B2 MnPd by r2SCAN meta-GGA (remark: not the ground state) -> magnetic moment 4.57 μB/formula unit
Ti4CoNi (space group P4/mcc) by r2SCAN meta-GGA -> net moment 0.00 μB/formula unit
UNi5Si3 (space group P4/mmm) by r2SCAN meta-GGA (remark: another spin order may be lower) -> total magnetic moment per formula unit 3.42 μB
TmNi3Ga2 (space group P6/mmm) by r2SCAN meta-GGA (remark: 4f moments left out) -> net magnetic moment 0.00 μB/formula unit
Ba2In2Bi3 (space group C2/m) by r²SCAN+rVV10 -> total magnetic moment 0.00 μB per formula unit
La3AgSn3 (space group C2/m) by r2SCAN meta-GGA -> magnetic moment per formula unit 0.00 μB
perovskite scandium chromite by r2SCAN meta-GGA -> net moment 0.00 μB/formula unit
NaLi2PS4 (space group P-42m) by HSE06 hybrid DFT -> magnetic moment 0.00 μB/formula unit
Na2ScCrO4 (space group P2/m) by PBEsol+SOC (remark: another spin order may be lower) -> magnetic moment 3.00 μB/formula unit
Zr3Mo3GeP2 (space group P-62m) by r2SCAN meta-GGA -> net moment 0.00 μB/formula unit
BaYbIr2N2 (space group P-4m2) by r2SCAN meta-GGA -> magnetic moment per formula unit 0.45 μB
Ba2AuIn5 (space group Cmcm) by r2SCAN meta-GGA -> total magnetic moment 0.00 μB per formula unit
CaZrF6 (space group P42/mcm) by PBE0 -> total magnetic moment per formula unit 0.00 μB
Co5RuGe2Si (space group Amm2) by r²SCAN+rVV10 (remark: another spin order may be lower) -> magnetic moment per formula unit 6.90 μB
Np3Si (space group I4/mmm) by r2SCAN meta-GGA -> magnetic moment per formula unit 0.00 μB
CaNiSnN2 (space group R3m) by r2SCAN meta-GGA -> magnetic moment 0.00 μB per formula unit
La2VPt3Ge4 (space group P-4m2) by r2SCAN meta-GGA -> net moment 0.00 μB/formula unit
Ta3Te (space group P21/m) by r2SCAN meta-GGA -> magnetic moment 0.00 μB per formula unit
NiAg4O (space group I4/mmm) by r2SCAN meta-GGA -> total spin moment 0.00 μB per formula unit
InTa3N4 (space group Pm-3m) by r2SCAN meta-GGA -> net moment per formula unit 0.00 μB
yttrium scandate (YScO3) (space group R3c) by r²SCANh -> magnetic moment 0.00 μB/formula unit
Sr4Al6O12Te (space group I-43m) by r2SCAN meta-GGA -> net magnetic moment 0.00 μB/formula unit
Y4CoSe3 (space group P2/c) by r2SCAN meta-GGA -> total magnetic moment per formula unit 0.00 μB
KBiTi2O6 (space group Pma2) by r2SCAN meta-GGA -> total spin moment per formula unit 0.00 μB